{"compound": "VIr3Ga2", "space_group": "P4/mmm", "method": "r²SCAN", "E_hull [meV per atom]": 46, "cohesive energy of the solid [eV per atom]": 5.79, "N(EF) [per eV per atom]": 0.39, "bare Sommerfeld coefficient [mJ/(mol K²)]": 5.46, "calculated density [g cm⁻³]": 15.35, "formation energy with SOC [eV per atom]": -0.476}
{"compound": "melt-quenched amorphous 90SiO2–10GeO2 (mol%)", "method": "r2SCAN+rVV10", "remark": "a learned potential made the glass", "vibrational entropy S_vib at room temperature [k_B per atom]": 1.72, "zero point energy EZP [meV per atom]": 103}
{"compound": "Ru2Co4Ag", "space_group": "#160", "method": "PBEsol+DMFT", "electronic specific heat coefficient Cel/T [mJ/(mol K²)]": 66.521}
{"compound": "Ca2N", "space_group": "#166", "method": "r2SCAN+rVV10", "50 K vibrational entropy [J/(mol K)]": 4.2, "100 K vibrational entropy [J/(mol K)]": 17.7, "200 K vibrational entropy [J/(mol K)]": 48.6, "298 K vibrational entropy [J/(mol K)]": 73.2, "600 K vibrational entropy [J/(mol K)]": 121.5, "1000 K vibrational entropy [J/(mol K)]": 159.0}
{"compound": "TaMo7Ge4Si12", "space_group": "P4/mmm", "method": "PET-MAD, by thermodynamic integration", "melting temperature from a universal interatomic potential [K]": 1750, "heat of fusion by a universal potential [kJ/mol]": 1027, "solid-to-liquid volume change predicted by a foundation-model potential [%]": 14.3}
{"compound": "Hf2VS2Se4", "space_group": "P3m1", "method": "PBEsol+DMFT", "electronic specific heat coefficient Cel/T [mJ/(mol K²)]": 64.575}
{"compound": "MgAs2O6", "space_group": "#162", "method": "r²SCAN", "entropy at 298.15 K [J/(mol K)]": 119.43}
{"compound": "CrTi4S8", "space_group": "#166", "method": "r²SCAN", "E_hull [meV per atom]": 57, "cohesive energy of the solid [eV per atom]": 4.97, "N(EF) [per eV per atom]": 0.54, "bare Sommerfeld coefficient [mJ/(mol K²)]": 16.6, "calculated density [g cm⁻³]": 3.44}
{"compound": "MnCu4In", "space_group": "#216", "method": "r²SCAN", "E_hull [meV per atom]": 0.0, "cohesive energy of the solid [eV per atom]": 3.59, "N(EF) [per eV per atom]": 0.30, "bare Sommerfeld coefficient [mJ/(mol K²)]": 4.26, "calculated density [g cm⁻³]": 8.53}
{"compound": "NbGeO4", "space_group": "#113", "system": "superlattice, 2/2 stacking", "method": "PBEsol+DMFT", "electronic specific heat coefficient Cel/T [mJ/(mol K²)]": 11.958}
{"compound": "Zr3IrCu2Al3", "space_group": "#189", "method": "r²SCAN", "E_hull [meV per atom]": 4, "cohesive energy of the solid [eV per atom]": 5.42, "N(EF) [per eV per atom]": 0.73, "bare Sommerfeld coefficient [mJ/(mol K²)]": 15.57, "calculated density [g cm⁻³]": 7.37, "formation energy with SOC [eV per atom]": -0.665}
{"compound": "Ru6CoNi3", "space_group": "P4mm", "system": "-3.6% biaxial strain in the (001) plane", "method": "PBEsol+DMFT", "electronic specific heat coefficient Cel/T [mJ/(mol K²)]": 45.43}